Calculated properties

According to HSE06 hybrid DFT, NaCoAsO4 [R-3, rhombohedral] has a highest Co on-site moment magnitude within atom-centered spheres of 2.63 μB.

According to HSE06 hybrid DFT, Tl2AgFeF6 [R-3, rhombohedral] has a highest Fe on-site moment magnitude within atom-centered spheres of 4.11 μB.

According to HSE06 hybrid DFT, Ca3Cu3(PO4)4 [P21/c] has a highest Cu on-site moment magnitude within atom-centered spheres of 0.78 μB.

According to HSE06 hybrid DFT, Rb5PdPoO2 [P4/mmm, tetragonal] has a highest Pd on-site moment magnitude within atom-centered spheres of 0.49 μB and a highest O on-site moment magnitude within atom-centered spheres of 0.22 μB.